First-principles data

GFN1-xTB (tight binding) gives ordered Hf₀.₂₅Ti₀.₇₅O₂ in C222, orthorhombic a volume of the unit cell (24 atoms) of 257.7 Å³.
r2SCAN meta-GGA predicts that BaMgGa2 in P21/m has a volume of the unit cell of 228.3 Å³ and a number of atoms in the cell of 8.
HSEsol predicts that Fe4PdPt3 in I4/mmm has a volume of the unit cell of 219.2 Å³ and a number of atoms in the cell of 16.
DFT-LDA gives TaO₂F (tantalum dioxyfluoride) in P4₂/mmc, tetragonal a volume of the unit cell (8 atoms) of 116.2 Å³ and a volume per atom of 14.53 Å³.
DFT (PBEsol) predicts that Cs₂RbI₃ in I4/mmm, tetragonal has a volume of the unit cell of 643.6 Å³ and a number of atoms in the cell of 12.
r²SCAN+U+rVV10 predicts that CuNpBr6 in C2 has a volume of the unit cell of 509.6 Å³, a number of atoms in the cell of 16 and a volume per atom of 31.85 Å³.
optB86b-vdW gives NaLiSe in P42/mmc a volume of the unit cell of 135.1 Å³, a number of formula units Z of 2 and a volume per atom of 22.52 Å³.
r2SCAN meta-GGA gives Zr₄MnBi₂ in I4/mcm, tetragonal a volume of the unit cell of 669.2 Å³ and a number of atoms in the cell of 28.
MEAM (force field) gives hcp Pd in P63/mmc a volume of the unit cell (2 atoms) of 29.46 Å³ and a volume per atom of 14.73 Å³.
r2SCAN meta-GGA gives RuNiAl₂ in P4/mmm, tetragonal a volume of the unit cell (Z = 1) of 50.44 Å³.
rev-vdW-DF2 predicts that Hf₂Ta₂Te₃SSe₄ in Cm, monoclinic has a volume of the unit cell (24 atoms) of 597.3 Å³.
r2SCAN meta-GGA predicts that Ca₃Ta₂O₈ in R3̄m, rhombohedral has a volume of the unit cell (hexagonal axes, Z = 3) of 563.8 Å³.
PET-OMAD-S (machine-learned potential) predicts that ordered MgS₀.₅Te₀.₅ in P3m1, trigonal has a volume of the unit cell (4 atoms) of 110.0 Å³.
HSE06 hybrid DFT predicts that Ti₃Nb₂V₂ in C2/m, monoclinic has a volume of the unit cell of 226.8 Å³ and a number of atoms in the cell of 14.
HSE06 hybrid DFT predicts that Ta₂W₄Mo in R3̄m, rhombohedral has a volume of the unit cell (hexagonal axes) of 341.9 Å³ and a number of atoms in the cell of 21.
BEEF-vdW predicts that NaSb in P2₁/c, monoclinic has a volume of the unit cell (Z = 8) of 494.7 Å³.
r2SCAN meta-GGA predicts that RuFe₂Al₃ in P4/mmm, tetragonal (remark: doubtful: it relaxed to a cell whose proportions differ from the given one's by over 8%) has a volume of the unit cell of 77.40 Å³ and a number of formula units Z of 1.
r2SCAN meta-GGA predicts that Li2PtN in P-3m1 has a volume of the unit cell of 49.76 Å³ and a number of formula units Z of 1.
optB88-vdW gives PtTe in P63/mmc a volume of the unit cell of 92.35 Å³ and a number of atoms in the cell of 4.
DFT (PBEsol) predicts that Sn₄Cd₂S₃Te₃ in Pm, monoclinic has a volume of the unit cell of 314.4 Å³, a number of formula units Z of 1 and a volume per atom of 26.20 Å³.
DFT (PBEsol) predicts that MoIrGe in P4/nmm, tetragonal has a volume of the unit cell (6 atoms) of 92.41 Å³.
DFT (PBEsol) gives AuO in P4₂/mmc, tetragonal a volume of the unit cell of 59.64 Å³ and a number of atoms in the cell of 4.
r2SCAN meta-GGA predicts that Cs₂NiBr₆ in Fm3̄m, cubic has a volume of the unit cell (36 atoms) of 1217 Å³.
r²SCAN+rVV10 predicts that Ag₂SiTe₂Se in Cmc2₁, orthorhombic has a volume of the unit cell (24 atoms) of 668.6 Å³.
DFT (PBE) gives C (carbon) in Fd3̄m, cubic a volume of the unit cell (8 atoms) of 45.69 Å³.
r2SCAN meta-GGA predicts that Zn₃GaO₄ in I4̄2m, tetragonal has a volume of the unit cell (Z = 2) of 194.7 Å³ and a volume per atom of 12.17 Å³.
DFT-LDA predicts that MgZr₅ScSn in Amm2, orthorhombic has a volume of the unit cell (16 atoms) of 337.3 Å³ and a volume per atom of 21.08 Å³.
r²SCAN+rVV10 predicts that SrYInCl₆ in P3̄1c, trigonal has a volume of the unit cell (Z = 2) of 578.5 Å³.
r2SCAN meta-GGA gives Sc₂Mo₃O₁₂ (scandium molybdate) in Pbcn, orthorhombic a volume of the unit cell (68 atoms) of 1236 Å³ and a volume per atom of 18.17 Å³.
DFT (PBEsol) gives CdSbO₂I in P2₁/m, monoclinic a volume of the unit cell of 204.3 Å³ and a number of atoms in the cell of 10.
BEEF-vdW gives Rb2SeBr4I2 in C2/m a volume of the unit cell (Z = 2) of 717.7 Å³ and a volume per atom of 39.87 Å³.
MACE-MPA-0 (machine-learned potential) predicts that MoRu₃ in I4/mmm, tetragonal has a volume of the unit cell of 115.7 Å³, a number of formula units Z of 2 and a volume per atom of 14.46 Å³.